First-principles data

ZnLi$_{3}$Fe$_{8}$Ge$_{4}$ in I4/mmm, No. 139 was studied in GAM (remark: another spin order may be lower), where its net moment per formula unit equals 21.08 μB.

Within DFT (PBE), Ni$_{8}$FeMn$_{7}$ in Fmmm, No. 69 (remark: another spin order may be lower) is found to have a total magnetic moment of 34.40 μB/formula unit.

Co7O12 in R-3 was studied in r2SCAN+rVV10, where its net moment m per formula unit equals 3.00 μB.

Within r2SCAN+U, CrMn$_{4}$LiO$_{6}$ in C2, No. 5 is found to have a total spin moment of 3.0 μB/formula unit.

Within r2SCAN+rVV10, Sn$_{2}$HfS$_{6}$ in P$\bar{3}$m1, No. 164 is found to have a total spin moment per formula unit of 0.00 μB.

NiPd$_{2}$CoFe$_{2}$Mn$_{2}$ in Fmmm, No. 69 was studied in HISS (remark: another spin order may be lower), where its magnetic moment per formula unit equals 17.98 μB.

Within PBE+U, RuGd$_{3}$O$_{7}$ in Cmcm, No. 63 is found to have a magnetic moment of 0.00 μB per formula unit.

IrLu$_{3}$Ba$_{3}$O$_{9}$ in R3, No. 146 was studied in DFT (r2SCAN), where its total spin moment per formula unit equals 0.00 μB.

Within DFT (r2SCAN), NaB2H7 in Pnn2 is found to have a net moment of 0.00 μB/formula unit.

Within r2SCAN+U, zinc blende manganous oxide is found to have a net magnetic moment of 0.00 μB/formula unit.

Within DFT (r2SCAN), HgCs$_{2}$F$_{4}$ in I4/mmm, No. 139 is found to have a net magnetic moment of 0.00 μB/formula unit.

Within DFT (r2SCAN), Gd3TlO in Pm-3m is found to have a magnetic moment of 0.00 μB/formula unit.

Within DFT (r2SCAN), Au$_{5}$Na in P6/mmm, No. 191 is found to have a total spin moment of 0.00 μB/formula unit.

Within DFT (PBEsol), Co$_{4}$NbTa in F$\bar{4}$3m, No. 216 is found to have a total magnetic moment per formula unit of 0.71 μB.

HfPdS$_{2}$ in P3m1, No. 156 was studied in DFT (r2SCAN), where its total spin moment equals 0.00 μB per formula unit.

Within r2SCAN+U, SnPtMnO$_{6}$ in P4$_{2}$nm, No. 102 is found to have a total spin moment per formula unit of 0.00 μB.

AlPtSbO$_{6}$ in P4$_{2}$nm, No. 102 was studied in DFT (r2SCAN), where its magnetic moment per formula unit equals 0.00 μB.

CdAu2O4 in I41/a was studied in r2SCAN+rVV10, where its magnetic moment equals 0.00 μB per formula unit.

Within r2SCAN+U, NiTiO3 in P1 is found to have a net moment per formula unit of 0.00 μB.

Within DFT (r2SCAN), NbTaBa$_{2}$C$_{2}$N$_{2}$ in Pmma, No. 51 is found to have a total magnetic moment of 0.00 μB per formula unit.

NiMnF6 in R-3 was studied in r2SCAN+U, where its magnetic moment per formula unit equals 5.00 μB.

Within hybrid DFT (HSE06), Pb$_{3}$BiPu$_{4}$ in Pm$\bar{3}$m, No. 221 (remark: not the ground state) is found to have a total magnetic moment of 21.74 μB per formula unit.

CsGdTe4 in P4/nbm was studied in DFT (r2SCAN) (remark: other calculations of this phase find no net moment), where its total magnetic moment equals 7.00 μB per formula unit.

Within r2SCAN+rVV10, NbAuSbTe$_{4}$ in R3m, No. 160 (remark: the magnetic order is undecided) is found to have a magnetic moment of 0.00 μB per formula unit.

Within DFT (r2SCAN), Er4Rh3Pt9 in Pm-3m (remark: 4f moments left out; the magnetic order is undecided) is found to have a total spin moment per formula unit of 1.33 μB.

barium superoxide in C2, No. 5 was studied in DFT (r2SCAN), where its total magnetic moment per formula unit equals 0.00 μB.

ZrMnO$_{3}$ in R$\bar{3}$, No. 148 was studied in DD-RSH-CAM, where its magnetic moment per formula unit equals 0.00 μB.

indium(III) borate in R32, No. 155 was studied in DFT (r2SCAN), where its magnetic moment equals 0.00 μB/formula unit.

Within DFT (r2SCAN), Fe$_{2}$Mn$_{2}$Sc$_{4}$Si$_{3}$Ge in Pm, No. 6 (remark: another spin order may be lower) is found to have a total magnetic moment of 11.70 μB/formula unit.

Cd2GeO4 in P4322 was studied in hybrid DFT (HSE06), where its net moment per formula unit equals 0.00 μB.

Cr$_{5}$Sr$_{5}$Si$_{6}$ in Cm, No. 8 was studied in DFT (PBEsol) (remark: another spin order may be lower), where its magnetic moment per formula unit equals 3.36 μB.

Within r2SCANh, ScBiSr$_{2}$O$_{6}$ in P2$_{1}$/c, No. 14 is found to have a total magnetic moment of 0.00 μB/formula unit.